CsRbZnH4 (space group Cmcm) by r²SCAN → cell volume (Z = 4) 487.8 Å³, volume per atom 17.42 Å³
A15 triniobium aluminide (space group Pm-3n) by revPBE → cell volume 142.2 Å³, number of formula units Z 2, volume per atom 17.77 Å³
Sr2AgPI2 (space group P6_3/mmc) by r²SCAN → cell volume 411.0 Å³, number of atoms in the cell 12, volume per atom 34.25 Å³
Y4Bi3Te (space group R-3m) by rev-vdW-DF2 → cell volume (hexagonal axes, 24 atoms) 732.7 Å³
Hf3TaN (space group Pm-3m) by r²SCAN → cell volume (Z = 1) 87.03 Å³
Cs2GeCl2At2 (space group I4/mmm) by r²SCAN → cell volume (14 atoms) 568.1 Å³
K2UO3S (space group Immm) by r²SCAN → cell volume (14 atoms) 311.9 Å³
argutite (germanium(IV) oxide) by GGA-PBEsol → cell volume 56.55 Å³, number of formula units Z 2
BaSrSbVO6 (space group F-43m) by GGA-PBEsol → cell volume 512.5 Å³, number of formula units Z 4, volume per atom 12.81 Å³
Y8CN3 (space group R-3m) by rev-vdW-DF2 → cell volume (hexagonal axes, 36 atoms) 756.4 Å³
NiBe (space group Pm-3m) by r²SCAN → cell volume 17.36 Å³, number of atoms in the cell 2, volume per atom 8.680 Å³
L12 Fe3Pt (space group Pm-3m) by r²SCAN → cell volume (Z = 1) 52.62 Å³
SiAl7 (space group P4/mmm) by GGA-PBEsol → cell volume (Z = 1) 127.3 Å³
BaCdAu2(CN)6 (space group P1) by GGA-PBEsol → cell volume (16 atoms) 316.6 Å³
InAl4As4Sb (space group Imm2) by DFT-LDA → cell volume 489.0 Å³, number of formula units Z 2
K2CaH2Cl2 (space group P4/mmm) by PBE+D3(BJ) → cell volume 181.2 Å³, number of formula units Z 1, volume per atom 25.88 Å³
Hg36O35(O3) (space group P1) by HSE → cell volume 1367 Å³, number of atoms in the cell 74, volume per atom 18.47 Å³
Bi3OS2I3 (space group P31m) by r2SCAN+rVV10 → cell volume 281.5 Å³, number of atoms in the cell 9, volume per atom 31.28 Å³
Li2CaCeF8 (space group I-4) by r2SCAN+rVV10 → cell volume (Z = 2) 290.4 Å³
BaPuO4 (space group Pbcm) by r²SCAN → cell volume 380.2 Å³, number of formula units Z 4, volume per atom 15.84 Å³
CClSb (space group I4mm) by r2SCAN+D3(BJ) → cell volume (6 atoms) 220.7 Å³
A15 Nb3Bi by SCAN+rVV10 → cell volume (8 atoms) 150.8 Å³, volume per atom 18.85 Å³
Ni3Ga2In (space group P4/mmm) by mBEEF → cell volume (6 atoms) 77.33 Å³
InGa3P3As (space group P3m1) by BEEF-vdW → cell volume 185.6 Å³, number of formula units Z 1, volume per atom 23.19 Å³
ordered Ga0.5Al1.5O3 (space group R3) by DFT-LDA → cell volume (hexagonal axes) 261.9 Å³, number of atoms in the cell 30, volume per atom 8.729 Å³
ThGe2As4 (space group Cccm) by r²SCAN → cell volume (Z = 4) 690.8 Å³, volume per atom 24.67 Å³
aluminium monosulfide (space group R-3m) by PET-OMAD-S+D3(BJ) (machine-learned potential) → cell volume (hexagonal axes) 245.8 Å³, number of formula units Z 6
BiCu5S4 (space group Pmmn) by r²SCAN → cell volume (20 atoms) 370.6 Å³, volume per atom 18.53 Å³
CsVWO6 (space group Ima2) by HSE → cell volume 534.2 Å³, number of atoms in the cell 36
CdBH5 (space group C2/c) by GGA-PBEsol → cell volume 268.5 Å³, number of formula units Z 4
Hf2PdSi2 (space group Immm) by r²SCAN → cell volume (10 atoms) 164.8 Å³
HgCr2Se4 (space group P63mc) by r²SCAN → cell volume 624.1 Å³, number of formula units Z 4